Crystal & Space group & System & Theory & Remark & Result \\
\hline
CrAsS₃ & #62 & - & r²SCAN+rVV10 & - & field gradient Vzz (Cr) -0.61 ×10²¹ V/m²; field gradient's asymmetry (Cr) 0.95; quadrupole coupling size (Cr) 2.21 MHz; highest NQR line (Cr) 1.26 MHz; field gradient Vzz (As) -17.1 ×10²¹ V/m²; field gradient's asymmetry (As) 0.04 \\
barium aluminum gallium selenide (BaAlGaSe₄) & #40 & -3% uniaxial strain along [001] & DFT (PBEsol) & without LO-TO splitting & highest zone-center phonon frequency 393 cm-1 \\
magnesium cadmium zinc oxide (Mg₂CdZn₃O₆) & #156 & +1.6% biaxial strain in the (10-10) plane, other dimensions held & DFT (PBEsol) & - & lowest optical phonon at the zone centre (negative if imaginary) 54.68 cm⁻¹ \\
C16H12N2S4 & P-1 & - & r²SCAN+rVV10 & - & distance to the next valence band 0.08 eV \\
strontium zirconium vanadium oxide (Sr₂ZrVO₆) & #2 & - & r²SCAN+U & - & highest phonon frequency 820 cm-1; mean phonon frequency 312 cm-1; Debye temperature of the mean phonon frequency 598 K; widest phonon gap 117 cm-1; zero point energy 58.0 meV/atom; isochoric specific heat at 298 K 0.488 J/(g K) \\
calcium zinc antimonide (CaZn₂Sb₂) & #164 & - & hybrid DFT (HSE06) & - & electronic permittivity 12.4; refractive index 3.51; birefringence 0.133; reflectance below the gap 0.310; electronic polarisability 23.7 Å³ per formula unit \\
thallium magnesium iron chloride (TlMgFe₂Cl₈) & #2 & - & r²SCAN+U+rVV10 & - & formation energy -1.32 eV/atom \\
Li₂TlSbCl₆ & #148 & - & r²SCAN+rVV10 shifted to the HSE06 gap & - & refractive index at long wavelengths 1.94; electronic permittivity 3.77; refractive index at 589 nm 2.02; birefringence at long wavelengths 0.018; birefringence at 589 nm 0.025; Abbe number 15 \\
R-3m MgCN2(01-12) on I222 Ag2BaSnS4(001) & - & - & r²SCAN+rVV10 with HSE06 band edges & - & valence offset (film less substrate) -1.00 eV; conduction offset (film less substrate) 2.70 eV \\
VCo intermetallic & #10 & - & hybrid DFT (HSE06) & - & calculated band gap 0.00 eV \\
Al₄CO₄ & #36 & Al-site vacancy (V_Al), site 8b at 0.23 0.34 0.79, in the growth that favours it most & r²SCAN with HSE06 band edges & further charges may be stable & formation energy with Fermi level at valence band top (charge -3) 18.65 eV \\
SnSi₆C₇ & #146 & neutral Si-site vacancy (V_Si) (site 2 of 2), 28-atom cell & WC & - & net spin moment of the cell 2 μB; largest spin moment on one atom 0.217 μB \\
NbW₇ intermetallic & #123 & at 16 GPa & r²SCAN+SOC & - & volume 15.4 Å³/atom \\
antifluorite Na₂S & #225 & P replacing S (P_S) & hybrid DFT (HSE06) & - & transition level above valence band (+2/+1) 0.52 eV; transition level below conduction band (+2/+1) 3.01 eV; transition level above valence band (+1/0) 0.75 eV; transition level below conduction band (+1/0) 2.77 eV; transition level above valence band (0/-1) 2.19 eV; transition level below conduction band (0/-1) 1.34 eV \\
hafnium zirconium oxide (HfZrO₄) & #7 & vacancy–Sr defect pair (V_O–Sr_Hf), an ordered alloy & hybrid DFT (HSE06) & - & binding energy (positive if they attract) (Fermi level at mid-gap) 1.78 eV; binding energy (positive if they attract) (Fermi level at the conduction band's bottom) -0.01 eV; binding energy (positive if they attract) (between neutral defects) 6.99 eV \\
Nb & - & -1.6% biaxial strain in the (110) plane & MACE-MPA-0 (machine-learned potential) & - & energy relative to the unstrained cell 0.508 meV/atom; mean in-plane stress, positive in tension -0.440 GPa \\
Ta14TlGa3SnC10 & P3m1 & - & DFT (r2SCAN) & - & net magnetic moment 0.00 μB/atom \\
sodium strontium tantalum oxide (Na₃SrTa₄O₁₂) & #204 & - & DFT (r2SCAN) & - & net magnetic moment 0.00 μB/atom \\
NH₄Be₂(BO₃)F₂ & #146 & - & r²SCAN and r²SCAN+rVV10 & signs depend on the cell's orientation & Pockels coefficient (r33) -0.85 pm/V; Pockels coefficient (r22) -0.73 pm/V; Pockels coefficient (r11) 0.66 pm/V; Pockels coefficient (r51) -0.41 pm/V; Pockels coefficient (r13) 0.15 pm/V; Pockels coefficient (r41) -0.15 pm/V \\
MgPt₃Zn₂ intermetallic & #65 & - & DFT (r2SCAN) & - & states at the Fermi level 0.22 per eV per atom \\
cesium zinc tin sulfide (Cs₂Zn₃Sn₂S₈) & #5 & - & DFT (r2SCAN) & - & density 4.19 g/cm³; energy above competing phases 64 meV/atom; cohesive energy 3.29 eV/atom \\
MgNiIn intermetallic & #11 & - & DFT (r2SCAN) & - & nearest neighbours (Ni–In) 2.53 Å; nearest neighbours (Mg–Ni) 2.62 Å \\
stannite Cu2HgSiTe4 & I-42m & Mg on Cu's site, in the growth that favours it most & r²SCAN+rVV10 with HSE06 band edges & - & formation energy with Fermi level in mid gap 0.64 eV \\
a-Nb₂₈.₅₇O₇₁.₄₃ & - & F replacing O (F_O), mean over sites & hybrid DFT (HSE06) & this method failed its lab check; a learned potential made the glass; only 2 of 6 sites gave a value & effective correlation energy U (charge 0) 0.12 eV \\
indium titanium oxide (In₂TiO₅) & #62 & Ni replacing In (Ni_In), site 4c at 0.17 0.25 0.74 & r²SCAN with HSE06 band edges & - & zero phonon line (electron capture at charge 0) 1.95 eV; mean phonon energy (electron capture at charge 0) 67 meV \\
Sr₂SeS(001) surface & #123 & SrSe-terminated, with SrS beneath and, on the other side, SrS-terminated, with SrSe beneath & r²SCAN+rVV10 & - & mean surface energy 0.53 J/m²; filled surface states above valence top 0.18 eV; mean tensile surface stress averaged over directions 0.8 N/m \\
Ga₃SiCN₃ & #6 & - & DFT (r2SCAN) & - & formation energy -0.46 eV/atom \\
Ta₃Sb(PO₄)₆ & #146 & electrons & HSE06 + SOC & The electrons are so heavy that they may hop rather than move in bands, which the calculation assumes & Seebeck coefficient at 300 K (doping 1e+18 per cm³) -710 μV/K; Seebeck coefficient at 300 K (doping 1e+19 per cm³) -512 μV/K; Seebeck coefficient at 300 K (doping 1e+20 per cm³) -314 μV/K; Seebeck coefficient at 300 K (doping 1e+21 per cm³) -119 μV/K \\
rubidium indium phosphide (RbInP) & #12 & - & G0W0 from r²SCAN (with r²SCAN's spin-orbit coupling added) & - & calculated least direct gap by G0W0 with spin-orbit coupling 1.65 eV; calculated excess of the least direct gap over the band gap by G0W0 with spin-orbit coupling 0.33 eV \\
zirconium arsenide (Zr₂As) & #139 & +2% uniaxial strain along [001], other dimensions held & DFT (r2SCAN) & - & lowest optical phonon at the zone centre (negative if imaginary) 94.93 cm⁻¹ \\
ScSiTe3 & P-31m & Sb on Te's site & r²SCAN+rVV10 with HSE06 band edges & - & transition level above valence band (0/-1) 0.65 eV; transition level below conduction band (0/-1) 0.59 eV \\
WRh4Pt4 & P1 & - & DFT (r2SCAN) & - & interband ε2 (3 eV) 19; interband ε2 (5 eV) 6.1 \\